{"formula": "polar orthorhombic zirconia (210) covered by 3C-Ag (111)", "xc": "r2SCAN+rVV10", "shortest distance across [Å]": 2.38, "interface dipole [eV]": 0.468}
{"formula": "CoCu3", "sg": "No. 12", "case": "(010) slab, 4.9 Å thick layer", "xc": "HISS", "work function [eV]": 4.2}